Computed values

Calculations on Fe1 Mn1 Ni2 in I-4m2, No. 119 with DFT (PBEsol) yield a volume of the unit cell (8 atoms) of 89.42 Å³. With EAM (force field), we obtain for Au1 Ni5 in Cmmm, No. 65 a volume of the unit cell (12 atoms) of 142.1 Å³. With DFT (PBEsol), we obtain for SmLa in R-3m a volume of the unit cell (hexagonal axes, Z = 3) of 200.0 Å³. With DFT (PBEsol), we obtain for In2PAs in P-4m2 a volume of the unit cell (4 atoms) of 107.1 Å³. Calculations on Ag2 Al1 Cu2 in I4/mmm, No. 139 with r2SCAN meta-GGA yield a volume of the unit cell (Z = 2) of 143.5 Å³. Calculations on O12 Sc6 Tc1 in R-3, No. 148 with r2SCAN meta-GGA yield a volume of the unit cell (hexagonal axes, 57 atoms) of 641.8 Å³. Calculations on Nb1 Ta1 V1 W1 in F-43m, No. 216 with r2SCAN meta-GGA yield a volume of the unit cell of 259.3 Å³ and a number of atoms in the cell of 16. With r²SCAN+rVV10, we obtain for Al1 Mo1 Nb1 O7 in P21/m, No. 11 a volume of the unit cell of 236.8 Å³ and a number of formula units Z of 2. Calculations on K1 S2 Y1 in R-3m, No. 166 with r²SCAN+rVV10 yield a volume of the unit cell (hexagonal axes, 12 atoms) of 305.9 Å³ and a volume per atom of 25.49 Å³. With SevenNet-l3i5 (machine-learned potential), we obtain for Co2N in Pnnm a volume of the unit cell of 55.19 Å³, a number of atoms in the cell of 6 and a volume per atom of 9.198 Å³. With HISS, we obtain for Ba3 Bi1 Cl3 Sb2 Sr3 in Cm, No. 8 a volume of the unit cell of 916.0 Å³ and a number of formula units Z of 2. With r2SCAN meta-GGA, we obtain for B1 zinc selenide a volume of the unit cell (8 atoms) of 150.3 Å³.